{"compound": "Br1 F5 Ir1", "space_group": "P-1, triclinic", "system": "element: Ir", "method": "PBEsol+U+V (U and V by linear response)", "largest atomic magnetic moment from PBEsol+U+V [μB]": 1.01}
{"compound": "O1 V1", "space_group": "Pmmn, orthorhombic", "system": "element: V", "method": "PBEsol+U+V (U and V by linear response)", "largest atomic magnetic moment from PBEsol+U+V [μB]": 2.25}
{"compound": "Mo2 O3", "space_group": "R-3c, rhombohedral", "system": "element: Mo", "method": "PBEsol+U+V (U and V by linear response)", "largest atomic magnetic moment from PBEsol+U+V [μB]": 1.69}
{"compound": "Au1 Hg2 O4 Tl1", "space_group": "I4/m, tetragonal", "system": "element: Au", "method": "PBEsol+U+V (U and V by linear response)", "largest atomic magnetic moment from PBEsol+U+V [μB]": 0.00}
{"compound": "BaCoF4", "space_group": "I-42m", "method": "PBEsol+U+V (U and V by linear response)", "largest atomic magnetic moment from PBEsol+U+V [μB]": 2.47}